First-principles data

## Ti4AgN2 (titanium silver nitride) in Cmcm
r2SCAN meta-GGA results
net magnetic moment: 0.00 μB/formula unit

## Eu2Co3O8 (europium cobalt oxide) in C2/m
r²SCAN+U results
net magnetic moment: 0.00 μB/formula unit

## SrZn4 in I4/mmm
r2SCAN meta-GGA results
net magnetic moment: 0.00 μB/formula unit

## LaMnBiO6 (lanthanum manganese bismuth oxide) in P312
r2SCAN meta-GGA results
remark: not the ground state
net magnetic moment: 3.00 μB/formula unit

## Mn3SnN (manganese tin nitride) in Cmcm
r2SCAN meta-GGA results
remark: doubtful: it relaxed to a cell whose proportions differ from the given one's by over 8%; other calculations of this phase find no net moment
net magnetic moment: 10.46 μB/formula unit

## intermetallic Mn2Cu3Ga in P-3m1
r2SCAN meta-GGA results
net magnetic moment: 0.00 μB/formula unit

## GdCuGe24Si32P5H in P1
HSEsol results
remark: the magnetic order is undecided
net magnetic moment: 7.00 μB/formula unit

## TlSbSe2 in R3m
r2SCAN meta-GGA results
net magnetic moment: 0.00 μB/formula unit

## Co3GaGe2 (cobalt gallium germanide) in P6/mmm
r2SCAN meta-GGA results
net magnetic moment: 0.00 μB/formula unit

## intermetallic Ho2HgPb3 in Cmmm
r2SCAN meta-GGA results
remark: 4f moments left out
net magnetic moment: 0.00 μB/formula unit

## CaPd5 in Cmmm
r2SCAN meta-GGA results
net magnetic moment: 0.00 μB/formula unit

## rubidium tetrabromoaurate in P2_1/c
r²SCAN+rVV10 results
net magnetic moment: 0.00 μB/formula unit

## intermetallic Ta3Be2 in P4/mbm
r2SCAN meta-GGA results
net magnetic moment: 0.00 μB/formula unit

## Cu2ZnO2 in P21212
r2SCAN meta-GGA results
net magnetic moment: 0.00 μB/formula unit

## Li3Ni3OF7 in R3m
PBE+U results
remark: other calculations of this phase find no net moment
net magnetic moment: 6.01 μB/formula unit

## intermetallic Mg5MnPt6 in Immm
HSE06 hybrid DFT results
remark: not the ground state
net magnetic moment: 4.73 μB/formula unit